Simulation summary

According to GGA-PBEsol, ScMoC2 (P63/mmc) has a min. plasma freq. over all directions of 2.94 eV, a largest principal plasma frequency of 4.91 eV, an rms Fermi velocity of 3.31 10⁵ m/s, a ρλ of 9.3 10⁻¹⁶ Ω m², a ρ × λ (best axis) of 7.2 10⁻¹⁶ Ω m² and a resistivity times electron mean free path along the axis where the product is largest of 22.5 10⁻¹⁶ Ω m².
According to GGA-PBEsol, Hf5H3 (R-3m) has a min. plasma freq. over all directions of 1.20 eV, a largest principal plasma frequency of 3.94 eV, an rms Fermi velocity of 3.53 10⁵ m/s, a ρλ of 18.5 10⁻¹⁶ Ω m², a ρ × λ (best axis) of 13.1 10⁻¹⁶ Ω m² and a resistivity times electron mean free path along the axis where the product is largest of 108.1 10⁻¹⁶ Ω m².
At the GGA-PBE level, Nb2BP (P63/mmc) shows a min. plasma freq. over all directions of 2.88 eV, a largest principal plasma frequency of 4.16 eV, an rms Fermi velocity of 4.48 10⁵ m/s, a ρλ of 20.7 10⁻¹⁶ Ω m², a ρ × λ (best axis) of 14.8 10⁻¹⁶ Ω m² and a resistivity times electron mean free path along the axis where the product is largest of 25.8 10⁻¹⁶ Ω m².